Calculated properties

According to DFT-r2SCAN, tetragonal hafnium disilicide in P4/nmm, no. 129 has a net spin moment of 0.00 Bohr magnetons per atom.

According to r2SCAN+rVV10, hexagonal ordered WTe0.5S1.5 in P63/mmc, no. 194 has a net spin moment of 0.00 Bohr magnetons per atom.

According to DFT-r2SCAN, orthorhombic Zr3BN5 in Pnma, no. 62 has a net spin moment of 0.00 Bohr magnetons per atom.

At the r2SCAN+U level, monoclinic CsNiO2 in C2/m, no. 12 (remark: the magnetic order is undecided) shows a net spin moment of 0.25 Bohr magnetons per atom.

At the DFT-HSE06 level, CrAg3Se4 in P-43m shows a net spin moment of 0.17 Bohr magnetons per atom.

At the DFT-r2SCAN level, tetragonal BaRh2Sb2 in I4/mmm, no. 139 shows a net spin moment of 0.00 Bohr magnetons per atom.

According to r2SCAN+U, tetragonal Cu2MnF8 in I-42m, no. 121 has a net spin moment of 0.00 Bohr magnetons per atom.

At the DFT-HSE06 level, Ra2LaOsO6 in Fm-3m (+1% biaxial strain in the (001) plane) shows a net spin moment of 0.30 Bohr magnetons per atom.

According to r2SCAN+U, monoclinic Sr6Co4O13 in C2/m, no. 12 has a net spin moment of 0.00 Bohr magnetons per atom.

According to DFT-r2SCAN, HfCr2 in Fd-3m has a net spin moment of 0.00 Bohr magnetons per atom.

At the DFT-r2SCAN level, orthorhombic Ba8SrIn2 in Imm2, no. 44 shows a net spin moment of 0.01 Bohr magnetons per atom.

At the DFT-r2SCAN level, orthorhombic Fe3Zn13 in Amm2, no. 38 shows a net spin moment of 0.00 Bohr magnetons per atom.

According to DFT-r2SCAN, monoclinic CoNi8Cu2 in C2/m, no. 12 has a net spin moment of 0.66 Bohr magnetons per atom.

According to r2SCAN+U+rVV10, Ca2PbVCl8 in P2/m has a net spin moment of 0.00 Bohr magnetons per atom.

According to DFT-r2SCAN, tetragonal Y4TiCo5 in P4/mmm, no. 123 has a net spin moment of 0.25 Bohr magnetons per atom.

According to DFT-HSE06, monoclinic Ba2LaTaO6 in P21/c, no. 14 has a net spin moment of 0.00 Bohr magnetons per atom.

At the r2SCAN+rVV10 level, monoclinic KHg2F8 in C2/m, no. 12 shows a net spin moment of 0.00 Bohr magnetons per atom.

At the revM06 level, rhombohedral GdRhH6 in R-3m, no. 166 shows a net spin moment of 0.88 Bohr magnetons per atom.

According to DFT-r2SCAN, rhombohedral Y3Ni8Pt in R3m, no. 160 has a net spin moment of 0.13 Bohr magnetons per atom.

According to DFT-r2SCAN, Fe2CoB2 in P4/mbm has a net spin moment of 1.25 Bohr magnetons per atom.

According to DFT-r2SCAN, orthorhombic NaYV2O6 in Pmn21, no. 31 (remark: the magnetic order is undecided) has a net spin moment of 0.20 Bohr magnetons per atom.

At the r2SCAN+rVV10 level, triclinic RuC4O4F6 in P-1, no. 2 shows a net spin moment of 0.07 Bohr magnetons per atom.

At the DFT-r2SCAN level, SrCa3Al4Ge4 in P-6m2 shows a net spin moment of 0.00 Bohr magnetons per atom.

According to r2SCAN+U, monoclinic W17O47 in P2/m, no. 10 has a net spin moment of 0.07 Bohr magnetons per atom.

According to DFT-r2SCAN, monoclinic SrGaPuO5 in C2/c, no. 15 has a net spin moment of 0.38 Bohr magnetons per atom.

At the BEEF-vdW level, cubic NiCo2 in Fd-3m, no. 227 (in the unit cell of RhCo2) shows a net spin moment of 1.39 Bohr magnetons per atom.

According to DFT-r2SCAN, cubic TiMnRuAl in F-43m, no. 216 has a net spin moment of 0.00 Bohr magnetons per atom.

At the r2SCAN+rVV10 level, monoclinic Cr2Pd3Pt5 in Pm, no. 6 (magnetic moments reversed on every other (001) plane) shows a net spin moment of 0.00 Bohr magnetons per atom.

At the DFT-HSE06 level, monoclinic Cr2TiTe4 in C2/m, no. 12 shows a net spin moment of 1.14 Bohr magnetons per atom.

According to r2SCAN+rVV10, Na4CoGa3O8 in R-3m has a net spin moment of 0.00 Bohr magnetons per atom.

According to DFT-r2SCAN, monoclinic Gd5YN6 in C2/m, no. 12 has a net spin moment of 2.92 Bohr magnetons per atom.

According to DFT (LDA), cubic MnGa4 in Im-3m, no. 229 (remark: not the ground state) has a net spin moment of 0.04 Bohr magnetons per atom.